DFT results

KFe(CO3)2 (space group R-3) was studied in r2SCAN+U, where its unit-cell volume (hexagonal axes) equals 366.3 Å³ and its number of atoms in the cell equals 30.